Computed values

[r²SCAN+rVV10] Y2Ag2USe6 in P-1: 4d-projected electron count per Ag site in the occupied bands = 9.8, centre of gravity of the occupied Ag 4d states with respect to the top of the valence band = -3.85 eV, 4d-projected electron count per Y site in the occupied bands = 1.8, 6d-projected electron count per U site in the occupied bands = 2.4, 5f-projected electron count per U site in the occupied bands = 2.9, centre of gravity of the occupied U 5f states with respect to the top of the valence band = -0.63 eV
[r²SCAN] orthorhombic Sc3Cu4Ge2Si2 in No. 71: 3d-projected electron count per Sc site in the occupied bands = 2.0, centroid of the occupied Sc 3d PDOS (E_F = 0) = -2.29 eV, 3d-projected electron count per Cu site in the occupied bands = 9.7, centroid of the occupied Cu 3d PDOS (E_F = 0) = -3.81 eV, 4s-projected electron count per Ge site in the occupied bands = 1.4, centroid of the occupied Ge 4s PDOS (E_F = 0) = -9.16 eV
[r²SCAN] cubic FePtAl2 in No. 225: 3d-projected electron count per Fe site in the occupied bands = 7.1, centroid of the occupied Fe 3d PDOS (E_F = 0) = -1.46 eV, 5d-projected electron count per Pt site in the occupied bands = 9.0, centroid of the occupied Pt 5d PDOS (E_F = 0) = -4.63 eV, 3p-projected electron count per Al site in the occupied bands = 2.3, centroid of the occupied Al 3p PDOS (E_F = 0) = -4.50 eV
[r²SCAN+rVV10] tetragonal La4Te7 in No. 111: 5d-projected electron count per La site in the occupied bands = 2.0, 4f-projected electron count per La site in the occupied bands = 0.2, centroid of the occupied La 4f PDOS (E_F = 0) = -2.18 eV, 5s-projected electron count per Te site in the occupied bands = 1.7, centroid of the occupied Te 5s PDOS (E_F = 0) = -11.30 eV, 5p-projected electron count per Te site in the occupied bands = 4.4
[r²SCAN] tetragonal Y2MgCo5B2 in No. 127: 4d-projected electron count per Y site in the occupied bands = 2.4, centroid of the occupied Y 4d PDOS (E_F = 0) = -2.39 eV, 3d-projected electron count per Co site in the occupied bands = 7.9, centroid of the occupied Co 3d PDOS (E_F = 0) = -1.66 eV, 2p-projected electron count per B site in the occupied bands = 2.7, centroid of the occupied B 2p PDOS (E_F = 0) = -3.58 eV
[r²SCAN] LaYInGa in P4mm: 5s-projected electron count per In site in the occupied bands = 1.2, centroid of the occupied In 5s PDOS (E_F = 0) = -5.59 eV, 5p-projected electron count per In site in the occupied bands = 2.1, centroid of the occupied In 5p PDOS (E_F = 0) = -1.85 eV, 4s-projected electron count per Ga site in the occupied bands = 1.2, centroid of the occupied Ga 4s PDOS (E_F = 0) = -6.18 eV
[r²SCAN] orthorhombic ScRhIrZn in No. 47: 3d-projected electron count per Zn site in the occupied bands = 10, centroid of the occupied Zn 3d PDOS (E_F = 0) = -6.82 eV
[r²SCAN] orthorhombic Ba3Pd3In8 in No. 71: 5p-projected electron count per In site in the occupied bands = 2.3, centroid of the occupied In 5p PDOS (E_F = 0) = -2.48 eV